In$_2$MgSe$_4$ (space group R$\bar{3}$m, rhombohedral); HSE06 + spin-orbit coupling; intrinsic carrier density at 900 K: 2.9e+16 per cm³